First-principles data

DFT-r2SCAN gives monoclinic BaSrPt2O6 [P2_1/c, #14] a bulk modulus of 80 GPa.
DFT-r2SCAN gives tetragonal Ba5In2Sn [I4/mcm, #140] an electric field gradient V_zz at In of -6.95 ×10²¹ V/m², an asymmetry parameter of the electric field gradient at In of 0.16, a magnitude of C_Q(In) of 130 MHz, a highest NQR transition frequency for In of 21.6 MHz, an electric field gradient V_zz at Sn of 2.29 ×10²¹ V/m² and an asymmetry parameter of the electric field gradient at Sn of 0.00.
DFT-r2SCAN gives monoclinic MnAl2 [C2/c, #15] a bulk modulus of 96 GPa.
r²SCAN+U+rVV10 shifted to the HSE06 gap gives monoclinic MnSn2Br6 [C2/m, #12] a n_∞ of 2.27, a clamped-ion dielectric permittivity ε(∞) of 5.14, a real part of the complex refractive index at 589 nm of 2.39, an optical birefringence (λ → ∞) of 0.067, an optical anisotropy Δn (589 nm) of 0.078 and an Abbe number (ν_d) of 13.